silica (SiO2) (P213) | MACE-MPA-0 (machine-learned potential) | unit cell volume (Z = 8): 380.0 Å³
MgIn3Bi2 (I41/amd) | r2SCAN+rVV10 | unit cell volume (Z = 4): 674.4 Å³
Hf2ZrPb3 (Cmmm) | hybrid DFT (HSE06) | unit cell volume (12 atoms): 282.6 Å³ | volume per atom: 23.55 Å³
NbPSe (Immm) | DFT (PBEsol) | unit cell volume (12 atoms): 204.2 Å³ | volume per atom: 17.02 Å³
CrSbO2F6 (P-1) | r2SCAN+U+rVV10 | cell volume: 251.4 Å³ | number of formula units Z: 2
V6ReMn (Cmmm) | PET-OMat-S (machine-learned potential) | cell volume V: 211.0 Å³ | number of atoms in the cell: 16 | volume per atom: 13.19 Å³
V4O5F7 (P1) | r2SCAN+U | unit cell volume (16 atoms): 197.8 Å³
NaCr2O4 (C2/m) | DFT (PBE) | volume of the unit cell: 163.8 Å³ | number of formula units Z: 2